Simulation summary

## orthorhombic V6IrAl in Amm2
r²SCAN results
maximum ρλ over the transport axes: 32.8 ×10⁻¹⁶ Ω m²

## Ba2PdCu3 in Fmmm
r²SCAN results
maximum ρλ over the transport axes: 33.9 ×10⁻¹⁶ Ω m²

## tetragonal Ca2Rh in I4/mmm
r2SCAN+rVV10 results
maximum ρλ over the transport axes: 15.0 ×10⁻¹⁶ Ω m²

## CaY2S3 in Immm
r²SCAN results
maximum ρλ over the transport axes: 20.5 ×10⁻¹⁶ Ω m²